Computed values

When tetragonal Mn2In3 (P4/m) is calculated with PET-OMat-S (machine-learned potential) (remark: not the ground state), the unit-cell volume (Z = 2) is 194.8 Å³ and the volume per atom is 19.48 Å³.
When MgGa2GeN4 (I-42m) is calculated with hybrid DFT (HSE06), the unit-cell volume (Z = 2) is 184.2 Å³.
When trigonal AlSCl (P3m1) is calculated with PET-OMAD-S+D3(BJ) (machine-learned potential), the unit-cell volume is 66.02 Å³ and the number of formula units Z is 1.
When TiRuNiAl (F-43m) is calculated with DFT (r2SCAN), the unit-cell volume (16 atoms) is 211.6 Å³.